First-principles data

rhombohedral CuNbN2 in R-3m
functional: HSE06+SOC
undoped thermopower at 600 K with ∇T along a: 131 μV K⁻¹
undoped thermopower at 900 K with ∇T along a: 16 μV K⁻¹
Seebeck coefficient Sc of the undoped material at 600 K: -160 μV K⁻¹
Seebeck coefficient Sc of the undoped material at 900 K: -73 μV K⁻¹

monoclinic TiS3 in P2_1/m
functional: r2SCAN+SOC
remark: The undoped crystal's own electrons and holes change the coefficient by 10 μV/K or more up to 10¹⁹ per cm³ at 600 K and up to 10¹⁹ at 900 K, and the second set's often at heavier doping and lower temperature too. Those values hang on the gap, and on giving electrons and holes the same relaxation time. r2SCAN usually makes a gap too narrow. HSE06 gives these bands a gap of 1.08 eV
S (undoped, third-best conducting axis, 300 K): -808 μV K⁻¹
S (undoped, third-best conducting axis, 600 K): -423 μV K⁻¹
S (undoped, third-best conducting axis, 900 K): -258 μV K⁻¹

AgInHfS4 in Imma
functional: r2SCAN+SOC
remark: The undoped crystal's own electrons and holes change the coefficient by 10 μV/K or more up to 10¹⁸ per cm³ at 900 K, and the second set's often at heavier doping and lower temperature too. Those values hang on the gap, and on giving electrons and holes the same relaxation time. r2SCAN usually makes a gap too narrow. HSE06 gives these bands a gap of 1.55 eV
Seebeck coefficient S of the undoped material at 600 K: -325 μV K⁻¹
Seebeck coefficient S of the undoped material at 900 K: -225 μV K⁻¹

tetragonal Cs2UO4 in I4/mmm
functional: r2SCAN+SOC
Seebeck coefficient S of the undoped material at 900 K: 761 μV K⁻¹

HgCd3O4 in Pmn21
functional: r2SCAN+SOC
remark: The undoped crystal's own electrons and holes change the coefficient by 10 μV/K or more up to 10²⁰ per cm³ at 300 K, up to 10²⁰ at 600 K and up to 10²¹ at 900 K, and the second set's often at heavier doping and lower temperature too. Those values, of which some even have their sign reversed, hang on the gap, and on giving electrons and holes the same relaxation time. r2SCAN usually makes a gap too narrow. HSE06 gives these bands a gap of 0.56 eV
Seebeck coefficient S of the undoped material at 300 K: -83 μV K⁻¹
Seebeck coefficient S of the undoped material at 600 K: -69 μV K⁻¹
Seebeck coefficient S of the undoped material at 900 K: -67 μV K⁻¹

orthorhombic LiAlB14 in Imma
functional: HSE06+SOC
undoped thermopower at 900 K with ∇T along a: -716 μV K⁻¹
intrinsic Seebeck coefficient along the b axis at 900 K: -358 μV K⁻¹
Seebeck coefficient Sc of the undoped material at 900 K: -162 μV K⁻¹

tetragonal Zn2OS in I-42d
functional: r2SCAN+SOC
undoped thermopower at 900 K with ∇T along a: -809 μV K⁻¹
Seebeck coefficient Sc of the undoped material at 900 K: -724 μV K⁻¹

orthorhombic Cu2GeO3 in Imm2
functional: HSE06+SOC
undoped thermopower at 900 K with ∇T along a: -631 μV K⁻¹
intrinsic Seebeck coefficient along the b axis at 900 K: -698 μV K⁻¹
Seebeck coefficient Sc of the undoped material at 900 K: -602 μV K⁻¹

tetragonal Ca4BiSbS in I4mm
functional: r2SCAN+SOC
remark: The undoped crystal's own electrons and holes change the coefficient by 10 μV/K or more up to 10¹⁸ per cm³ at 900 K, and the second set's often at heavier doping and lower temperature too. Those values hang on the gap, and on giving electrons and holes the same relaxation time. r2SCAN usually makes a gap too narrow
undoped thermopower at 600 K with ∇T along a: -180 μV K⁻¹
undoped thermopower at 900 K with ∇T along a: -96 μV K⁻¹
Seebeck coefficient Sc of the undoped material at 600 K: 615 μV K⁻¹
Seebeck coefficient Sc of the undoped material at 900 K: 452 μV K⁻¹

Sr3LaP3 in P213
functional: r2SCAN+SOC
Seebeck coefficient S of the undoped material at 900 K: 422 μV K⁻¹

orthorhombic Sr4SbNTe in Cmcm
functional: r2SCAN+SOC
remark: The undoped crystal's own electrons and holes change the coefficient by 10 μV/K or more up to 10¹⁹ per cm³ at 900 K, and the second set's often at heavier doping and lower temperature too. Those values hang on the gap, and on giving electrons and holes the same relaxation time. r2SCAN usually makes a gap too narrow. HSE06 gives these bands a gap of 1.09 eV
Seebeck coefficient S of the undoped material at 600 K: -178 μV K⁻¹
Seebeck coefficient S of the undoped material at 900 K: -131 μV K⁻¹

trigonal BiI3 in P-31m
functional: r2SCAN+SOC
remark: The undoped crystal's own electrons and holes change the coefficient by 10 μV/K or more up to 10¹⁸ per cm³ at 900 K, and the second set's often at heavier doping and lower temperature too. Those values hang on the gap, and on giving electrons and holes the same relaxation time. r2SCAN usually makes a gap too narrow. HSE06 gives these bands a gap of 1.53 eV
undoped thermopower at 900 K with ∇T along a: -553 μV K⁻¹
Seebeck coefficient Sc of the undoped material at 900 K: -348 μV K⁻¹

PdAl in P213
functional: r2SCAN+SOC
remark: The undoped crystal's own electrons and holes change the coefficient by 10 μV/K or more up to 10²¹ per cm³ at 300 K, up to 10²¹ at 600 K and up to 10²¹ at 900 K, and the second set's often at heavier doping and lower temperature too. Those values hang on the overlap, and on giving electrons and holes the same relaxation time. HSE06 gives these bands no gap
Seebeck coefficient S of the undoped material at 300 K: 13 μV K⁻¹
Seebeck coefficient S of the undoped material at 600 K: 25 μV K⁻¹
Seebeck coefficient S of the undoped material at 900 K: 32 μV K⁻¹

Ba2ZnSb2 in Ibam
functional: r2SCAN+SOC
remark: The undoped crystal's own electrons and holes change the coefficient by 10 μV/K or more up to 10¹⁹ per cm³ at 600 K and up to 10¹⁹ at 900 K, and the second set's often at heavier doping and lower temperature too. Those values hang on the gap, and on giving electrons and holes the same relaxation time. r2SCAN usually makes a gap too narrow. HSE06 gives these bands a gap of 0.58 eV
Seebeck coefficient S of the undoped material at 300 K: 202 μV K⁻¹
Seebeck coefficient S of the undoped material at 600 K: 89 μV K⁻¹
Seebeck coefficient S of the undoped material at 900 K: 43 μV K⁻¹

monoclinic Li2NbO3 in C2/m
functional: r2SCAN+SOC
remark: The undoped crystal's own electrons and holes change the coefficient by 10 μV/K or more up to 10¹⁸ per cm³ at 600 K and up to 10¹⁹ at 900 K, and the second set's often at heavier doping and lower temperature too. Those values hang on the gap, and on giving electrons and holes the same relaxation time. r2SCAN usually makes a gap too narrow. HSE06 gives these bands a gap of 1.64 eV
Seebeck coefficient S of the undoped material at 600 K: -31 μV K⁻¹
Seebeck coefficient S of the undoped material at 900 K: -16 μV K⁻¹

InAlSb2 in P-4m2
functional: HSE06+SOC
Seebeck coefficient S of the undoped material at 600 K: -446 μV K⁻¹
Seebeck coefficient S of the undoped material at 900 K: -300 μV K⁻¹

CdZnSeS in P3m1
functional: r2SCAN+SOC
remark: The undoped crystal's own electrons and holes change the coefficient by 10 μV/K or more up to 10¹⁸ per cm³ at 900 K, and the second set's often at heavier doping and lower temperature too. Those values hang on the gap, and on giving electrons and holes the same relaxation time. r2SCAN usually makes a gap too narrow. HSE06 gives these bands a gap of 1.53 eV
Seebeck coefficient S of the undoped material at 600 K: -621 μV K⁻¹
Seebeck coefficient S of the undoped material at 900 K: -435 μV K⁻¹

orthorhombic YNbPt2Sn2 in Pmn2_1
functional: r2SCAN+SOC
remark: The undoped crystal's own electrons and holes change the coefficient by 10 μV/K or more up to 10¹⁸ per cm³ at 600 K and up to 10¹⁹ at 900 K, and the second set's often at heavier doping and lower temperature too. Those values, of which some even have their sign reversed, hang on the gap, and on giving electrons and holes the same relaxation time. HSE06 gives these bands a gap of 0.93 eV
Seebeck coefficient S of the undoped material at 300 K: -133 μV K⁻¹
Seebeck coefficient S of the undoped material at 600 K: -87 μV K⁻¹
Seebeck coefficient S of the undoped material at 900 K: -74 μV K⁻¹

tetragonal SrZnAsF in P4/nmm
functional: r2SCAN+SOC
remark: The undoped crystal's own electrons and holes change the coefficient by 10 μV/K or more up to 10¹⁸ per cm³ at 900 K, and the second set's often at heavier doping and lower temperature too. Those values hang on the gap, and on giving electrons and holes the same relaxation time. r2SCAN usually makes a gap too narrow. HSE06 gives these bands a gap of 1.42 eV
Seebeck coefficient S of the undoped material at 600 K: -333 μV K⁻¹
Seebeck coefficient S of the undoped material at 900 K: -196 μV K⁻¹

Bi4O4Se3 in Amm2
functional: r2SCAN+SOC
remark: The undoped crystal's own electrons and holes change the coefficient by 10 μV/K or more up to 10¹⁹ per cm³ at 600 K and up to 10¹⁹ at 900 K, and the second set's often at heavier doping and lower temperature too. Those values hang on the gap, and on giving electrons and holes the same relaxation time. r2SCAN usually makes a gap too narrow. HSE06 gives these bands a gap of 0.71 eV
Seebeck coefficient Sc of the undoped material at 300 K: -804 μV K⁻¹
Seebeck coefficient Sc of the undoped material at 600 K: -487 μV K⁻¹
Seebeck coefficient Sc of the undoped material at 900 K: -375 μV K⁻¹

tetragonal Pt5PbSi in P4/mmm
functional: HSE06+SOC
undoped thermopower at 300 K with ∇T along a: 12 μV K⁻¹
undoped thermopower at 600 K with ∇T along a: 22 μV K⁻¹
undoped thermopower at 900 K with ∇T along a: 26 μV K⁻¹
Seebeck coefficient Sc of the undoped material at 300 K: -13 μV K⁻¹
Seebeck coefficient Sc of the undoped material at 600 K: -23 μV K⁻¹
Seebeck coefficient Sc of the undoped material at 900 K: -32 μV K⁻¹

BaPtF in R-3m
functional: HSE06+SOC
Seebeck coefficient S of the undoped material at 600 K: -162 μV K⁻¹
Seebeck coefficient S of the undoped material at 900 K: -104 μV K⁻¹

Cu2ZnSiSe2S2 in C2
functional: r2SCAN+SOC
undoped Seebeck coefficient along the best-conducting direction at 900 K: -485 μV K⁻¹
intrinsic Seebeck coefficient along the second most conductive axis at 900 K: -482 μV K⁻¹
S (undoped, third-best conducting axis, 900 K): -485 μV K⁻¹

monoclinic Sb2OTe2 in C2/m
functional: HSE06+SOC
undoped Seebeck coefficient along the best-conducting direction at 300 K: -691 μV K⁻¹
undoped Seebeck coefficient along the best-conducting direction at 600 K: -408 μV K⁻¹
undoped Seebeck coefficient along the best-conducting direction at 900 K: -312 μV K⁻¹
intrinsic Seebeck coefficient along the second most conductive axis at 300 K: 607 μV K⁻¹
intrinsic Seebeck coefficient along the second most conductive axis at 600 K: 401 μV K⁻¹
intrinsic Seebeck coefficient along the second most conductive axis at 900 K: 331 μV K⁻¹

SrCaGe in Pnma
functional: r2SCAN+SOC
remark: The undoped crystal's own electrons and holes change the coefficient by 10 μV/K or more up to 10¹⁸ per cm³ at 600 K and up to 10¹⁹ at 900 K, and the second set's often at heavier doping and lower temperature too. Those values, of which some even have their sign reversed, hang on the gap, and on giving electrons and holes the same relaxation time. r2SCAN usually makes a gap too narrow
Seebeck coefficient S of the undoped material at 600 K: -335 μV K⁻¹
Seebeck coefficient S of the undoped material at 900 K: -270 μV K⁻¹